Calculated properties

* CaMgIn2 (P4/mmm): r²SCAN d_NN(Ca–In) 3.26 Å, d_NN(Mg–In) 3.26 Å
* Y5Sb4S (I4/m): r2SCAN+rVV10 d_NN(Y–S) 2.92 Å, d_NN(Y–Sb) 3.02 Å
* BaIn₂ (Imma): r²SCAN In–In nearest-neighbor distance 3.01 Å, d_NN(Ba–In) 3.56 Å
* AgAu₆Hf (C2/m): r²SCAN Au–Au nearest-neighbor distance 2.87 Å, d_NN(Hf–Au) 2.90 Å, d_NN(Ag–Au) 2.92 Å
* Al₇Au₂Mg₃ (R3̄m): r²SCAN Al–Al nearest-neighbor distance 2.64 Å, d_NN(Au–Al) 2.64 Å, d_NN(Mg–Al) 3.11 Å, d_NN(Mg–Au) 3.16 Å
* SnTi₂Y (Cmcm): r²SCAN Ti–Ti nearest-neighbor distance 2.83 Å, d_NN(Ti–Sn) 2.97 Å, d_NN(Y–Sn) 3.08 Å
* caesium magnesium chloride (P6₃/mmc): r2SCAN+rVV10 d_NN(Mg–Cl) 2.49 Å, d_NN(Cs–Cl) 3.60 Å
* Al₄Ba₃Pt₄ (Cmcm): r²SCAN d_NN(Pt–Al) 2.49 Å, d_NN(Ba–Pt) 3.33 Å